Computed values

| formula | space group | method | result |
|---|---|---|---|
| CsLiSe | P42/mmc | r2SCAN meta-GGA | volume of the conventional unit cell 236.0 Å³; number of formula units Z 2 |
| rock-salt InN | Fm-3m | DFT-LDA | volume of the conventional unit cell 97.38 Å³; number of formula units Z 4 |
| BiCoS | Pmn21 | DFT (PBEsol) | volume of the conventional unit cell 105.7 Å³; number of atoms in the cell 6; volume per atom 17.62 Å³ |
| Au3RbSi | R3m | DFT (PBEsol) | volume of the conventional unit cell (hexagonal axes, 15 atoms) 340.7 Å³ |